First-principles data

Hf<sub>2</sub>ZrPt<sub>2</sub> [P4/mbm, tetragonal] was studied in r2SCAN, where its unit cell volume equals 195.3 Å³ and its number of atoms in the cell equals 10.

yttrium nickel borocarbide [I4/mmm, tetragonal] was studied in r²SCAN+rVV10, where its unit cell volume equals 128.0 Å³, its number of atoms in the cell equals 12 and its volume per atom equals 10.67 Å³.

Ti<sub>6</sub>CoPd [Pm-3, cubic] was studied in MS-PBEl, where its unit cell volume equals 123.5 Å³, its number of formula units Z equals 1 and its volume per atom equals 15.44 Å³.

Cd<sub>2</sub>Hg<sub>4</sub>Zn<sub>6</sub>Te<sub>5</sub>Se<sub>7</sub> [C2, monoclinic] was studied in Stillinger-Weber (force field), where its unit cell volume (Z = 2) equals 1323 Å³.

Within PET-OMat-S (machine-learned potential), Mg<sub>3</sub>ScAg<sub>4</sub> [Im-3m, cubic] is found to have a unit cell volume of 308.6 Å³ and a number of atoms in the cell of 16.

calcium sulfate [I4<sub>1</sub>/a, tetragonal] was studied in r²SCAN+U, where its unit cell volume equals 273.4 Å³ and its number of formula units Z equals 4.

ordered GaTe<sub>0.5</sub>Se<sub>0.125</sub>S<sub>0.375</sub> [P3m1, trigonal] was studied in PBE+D3(BJ), where its unit cell volume (16 atoms) equals 416.6 Å³.

cerium disilicide [I4<sub>1</sub>/amd, tetragonal] was studied in PET-OMat-S (machine-learned potential), where its unit cell volume equals 236.7 Å³ and its number of atoms in the cell equals 12.

Within r²SCAN+rVV10, Cr<sub>3</sub>N<sub>2</sub> [R-3m, rhombohedral] is found to have a unit cell volume (hexagonal axes) of 130.0 Å³ and a number of formula units Z of 3.

Within PET-OMAD-S (machine-learned potential), beta-silicon nitride [P6<sub>3</sub>/m, hexagonal] is found to have a unit cell volume (Z = 2) of 146.8 Å³.

Within PBE, ordered In<sub>0.5</sub>Al<sub>0.5</sub>As<sub>0.5</sub>P<sub>0.5</sub> [Pm, monoclinic] is found to have a unit cell volume (8 atoms) of 198.5 Å³.

Within r2SCAN, BaSrBeAs2 [Cmc21] is found to have a unit cell volume of 579.9 Å³ and a number of formula units Z of 4.

Ir<sub>2</sub>RhAl<sub>3</sub> [Cmmm, orthorhombic] was studied in r2SCAN, where its unit cell volume (12 atoms) equals 160.1 Å³.

BaGe<sub>2</sub>NbN<sub>5</sub> [P2<sub>1</sub>2<sub>1</sub>2<sub>1</sub>, orthorhombic] was studied in r2SCAN, where its unit cell volume (Z = 4) equals 577.1 Å³.

CaSnN2 [I-42d] was studied in r²SCAN+rVV10, where its unit cell volume (Z = 4) equals 248.2 Å³.

tetragonal barium carbide was studied in r2SCAN, where its unit cell volume equals 138.7 Å³, its number of formula units Z equals 2 and its volume per atom equals 23.12 Å³.